Calculated properties

crystal & space group & method & result \\
\hline
Ti$_{2}$NbP$_{2}$ & P4/mbm, No. 127 & DFT-r2SCAN & energy above the convex hull 74 meV atom⁻¹; cohesive energy of the solid 5.63 eV atom⁻¹; total density of states (TDOS) at E$_{F}$ 0.60 per eV per atom; Sommerfeld parameter γ from the bare DOS at E$_{F}$ 7.10 mJ/(mol K²); density ρ 5.65 g cm⁻³ \\
monoclinic BiIrSr$_{4}$ & C2/c & DFT-r2SCAN & energy above the convex hull 82 meV atom⁻¹; cohesive energy of the solid 3.30 eV atom⁻¹; total density of states (TDOS) at E$_{F}$ 0.40 per eV per atom; Sommerfeld parameter γ from the bare DOS at E$_{F}$ 5.64 mJ/(mol K²); density ρ 5.69 g cm⁻³; energy of formation including the spin-orbit interaction -0.514 eV atom⁻¹ \\
Mg$_{2}$SnS & R$\bar{3}$m, No. 166 & DFT-r2SCAN & energy above the convex hull 80 meV atom⁻¹; cohesive energy of the solid 3.27 eV atom⁻¹; total density of states (TDOS) at E$_{F}$ 0.12 per eV per atom; Sommerfeld parameter γ from the bare DOS at E$_{F}$ 1.16 mJ/(mol K²); density ρ 3.94 g cm⁻³; energy of formation including the spin-orbit interaction -0.856 eV atom⁻¹ \\
Yb$_{2}$PdWO$_{6}$ & C2/m, No. 12 & r2SCAN+U & energy above the convex hull 244 meV atom⁻¹; total density of states (TDOS) at E$_{F}$ 0.98 per eV per atom; Sommerfeld parameter γ from the bare DOS at E$_{F}$ 23.1 mJ/(mol K²); density ρ 9.35 g cm⁻³; DOS at E$_{F}$ with SOC 0.99 per eV per atom \\
Bi$_{2}$NiCoO$_{6}$ & P2$_{1}$/c, No. 14 & r2SCAN+U & energy above the convex hull 61 meV atom⁻¹; total density of states (TDOS) at E$_{F}$ 0.37 per eV per atom; Sommerfeld parameter γ from the bare DOS at E$_{F}$ 8.6 mJ/(mol K²); density ρ 9.30 g cm⁻³; energy of formation including the spin-orbit interaction -1.106 eV atom⁻¹ \\
RbMnUTe5 & Pmma & r2SCAN+rVV10 & energy above the convex hull 46 meV atom⁻¹; cohesive energy of the solid 3.65 eV atom⁻¹; total density of states (TDOS) at E$_{F}$ 0.39 per eV per atom; Sommerfeld parameter γ from the bare DOS at E$_{F}$ 7.28 mJ/(mol K²); density ρ 6.51 g cm⁻³; energy of formation including the spin-orbit interaction -0.801 eV atom⁻¹ \\
Mg$_{2}$Ag$_{9}$Al$_{4}$ & P$\bar{3}$m1, No. 164 & DFT-r2SCAN & energy above the convex hull 66 meV atom⁻¹; cohesive energy of the solid 2.95 eV atom⁻¹; total density of states (TDOS) at E$_{F}$ 0.24 per eV per atom; Sommerfeld parameter γ from the bare DOS at E$_{F}$ 8.4 mJ/(mol K²); density ρ 7.33 g cm⁻³ \\
La$_{5}$Mg$_{2}$Sn & I4/mmm, No. 139 & DFT-r2SCAN & energy above the convex hull 90 meV atom⁻¹; cohesive energy of the solid 3.55 eV atom⁻¹; total density of states (TDOS) at E$_{F}$ 1.02 per eV per atom; Sommerfeld parameter γ from the bare DOS at E$_{F}$ 19.28 mJ/(mol K²); density ρ 5.53 g cm⁻³; energy of formation including the spin-orbit interaction -0.255 eV atom⁻¹ \\
Cu4(PO4)3 & C2/c & DFT-r2SCAN & energy above the convex hull 47 meV atom⁻¹; cohesive energy of the solid 4.77 eV atom⁻¹; total density of states (TDOS) at E$_{F}$ 0.24 per eV per atom; Sommerfeld parameter γ from the bare DOS at E$_{F}$ 10.8 mJ/(mol K²); density ρ 4.21 g cm⁻³ \\
Np$_{2}$TcIr$_{3}$P$_{4}$ & P$\bar{4}$m2, No. 115 & DFT-r2SCAN & energy above the convex hull 0.0 meV atom⁻¹; cohesive energy of the solid 6.03 eV atom⁻¹; total density of states (TDOS) at E$_{F}$ 0.35 per eV per atom; Sommerfeld parameter γ from the bare DOS at E$_{F}$ 8.3 mJ/(mol K²); density ρ 12.86 g cm⁻³; energy of formation including the spin-orbit interaction -1.006 eV atom⁻¹ \\
Cs$_{2}$CePaSe$_{4}$ & P2/m, No. 10 & r2SCAN+rVV10 & energy above the convex hull 14 meV atom⁻¹; cohesive energy of the solid 4.72 eV atom⁻¹; total density of states (TDOS) at E$_{F}$ 0.50 per eV per atom; Sommerfeld parameter γ from the bare DOS at E$_{F}$ 9.36 mJ/(mol K²); density ρ 5.81 g cm⁻³; energy of formation including the spin-orbit interaction -1.759 eV atom⁻¹ \\
Zr$_{2}$TiSe$_{4}$ & C2/m, No. 12 & DFT-r2SCAN & energy above the convex hull 21 meV atom⁻¹; cohesive energy of the solid 5.23 eV atom⁻¹; total density of states (TDOS) at E$_{F}$ 0.38 per eV per atom; Sommerfeld parameter γ from the bare DOS at E$_{F}$ 6.23 mJ/(mol K²); density ρ 5.88 g cm⁻³ \\